Computed values

| formula | space group | method | result |
|---|---|---|---|
| K2NaSc9In6Se18 | Cmcm | r2SCAN+rVV10 | unit cell volume (144 atoms) 3590 Å³; volume per atom 24.93 Å³ |
| Co3Ni4Pd | P2/m | PET-OMat-S (machine-learned potential) | conventional cell volume (8 atoms) 91.44 Å³; volume per atom 11.43 Å³ |
| Hg2Zn3MgO6 | Pm | SevenNet-l3i5+D3(BJ) (machine-learned potential) | unit-cell volume (12 atoms) 146.7 Å³ |
| KF | Fm-3m | DFT-PBEsol | cell volume (Z = 4) 148.1 Å³ |
| WSnAg6S8 | F-43m | DFT-r2SCAN | conventional cell volume 1626 Å³; number of atoms in the cell 64; volume per atom 25.41 Å³ |
| ZrSSe | Imma | DFT-r2SCAN | unit-cell volume 605.1 Å³; number of formula units Z 8 |
| Pb2Tl2Te3 | R-3m | optB86b-vdW | unit cell volume (hexagonal axes) 732.3 Å³; number of atoms in the cell 21 |
| Ag3VS4 | Pmn21 | r2SCAN+rVV10 | unit-cell volume (Z = 2) 345.6 Å³ |
| NbTiHfN3 | I4mm | OFR2 | cell volume V 127.5 Å³; number of atoms in the cell 12; volume per atom 10.62 Å³ |
| Ni4AuCuSn2 | R-3m | PET-OMat-S (machine-learned potential) | unit cell volume (hexagonal axes, 24 atoms) 338.0 Å³ |
| MgTb2 | I4/mmm | DFT-PBE | unit-cell volume (6 atoms) 174.7 Å³ |
| SnPtBa | P-6m2 | DFT-PBE | cell volume (Z = 1) 91.18 Å³ |
| Ga2Mg2Se5 | P-3m1 | r2SCAN+rVV10 | unit-cell volume 208.7 Å³; number of formula units Z 1 |
| CdMgSe2 | P3m1 | PET-OMAD-S (machine-learned potential) | unit cell volume (4 atoms) 108.7 Å³ |
| CSi3 | R-3m | DFT-r2SCAN | conventional cell volume (hexagonal axes, 12 atoms) 184.0 Å³ |
| Bi2Mg2Ca | P-3m1 | DFT-PBEsol | conventional cell volume (Z = 1) 147.4 Å³ |